DFT results

Q: What does r²SCAN+rVV10 give for IrTeF7 (P-1)?
A: The cell volume per atom is 15 Å3/atom.